Computed values

| crystal | theory | remark | valence offset (film less substrate) [eV] | conduction offset (film less substrate) [eV] | expt. |
|---|---|---|---|---|---|
| I-42d ZnSnAs2(100) on P-4m2 AlGaAs2(001) [zincblende (100)], fit 4 | r2SCAN+rVV10 | not checked against measurements | 0.37 | -0.73 | - |
| rhombohedral Ga₂O₃(01-12) on cubic SrO(100) | r2SCAN+rVV10 with HSE06 band edges | - | -0.33 | -0.47 | - |
| P63mc CdS(11-20) on F-43m BAs(110) | r2SCAN+rVV10 with HSE06 band edges | - | -1.58 | -1.14 | - |
| P6/mmm Li3N(10-10) on R-3m KPrO2(10-14) | r2SCAN+rVV10 with HSE06 band edges | 4f levels left out | 1.93 | -1.09 | - |
| cubic ScF₃(110) on cubic ZnSe(110) | r2SCAN+rVV10 with HSE06 band edges | - | -5.10 | 1.35 | - |
| trigonal GaPO₄(0001) on trigonal CaMg₂Sb₂(0001) | r2SCAN+rVV10 with HSE06 band edges | - | -4.65 | 0.89 | - |
| cubic GaAs(110) on tetragonal AlInP₂(112) [zincblende (110)], coincidence cell 2 | HSE | not checked against measurements | 0.63 | -0.22 | the interface of GaAs with In0.5Al0.5P: valence band offset = 0.62 eV (GaAs's edge is the higher), conduction band offset = 0.31 eV (In0.5Al0.5P's edge is the higher) |
| hexagonal CdS(10-10) on trigonal Nd₂O₂Se(0001) | r2SCAN+rVV10 with HSE06 band edges | 4f levels left out | -0.42 | -1.21 | - |
| orthorhombic LaInO₃(110) on orthorhombic CaNb₂O₄(010) | r2SCAN+rVV10 with HSE06 band edges | - | -2.75 | -0.49 | - |
| orthorhombic YF₃(111) on tetragonal SnO₂(100) | r2SCAN+rVV10 with HSE06 band edges | - | -1.78 | 5.68 | - |
| cubic PbTiO₃(110) on tetragonal CuInS₂(110) | r2SCAN+rVV10 with HSE06 band edges | - | -1.54 | -0.02 | - |
| I-42d CdSnP2(110) on F-43m CuBr(110) | r2SCAN+rVV10 | not checked against measurements | -0.53 | -0.56 | - |